rhombohedral CsNaV2Cl8 (space group R-3, #148)
functional: r²SCAN+U+rVV10
magnetic moment: 4.00 μB per formula unit

Rb2Sr(SeO4)2 (space group R-3m)
functional: r2SCAN
total spin moment: 0.00 μB/formula unit